Simulation summary

crystal & symmetry & theory & volume of the unit cell [Å³] & number of atoms in the cell \\
\hline
CSb$_{2}$Ti$_{6}$ & I4/mmm & r2SCAN & 292.5 & 18 \\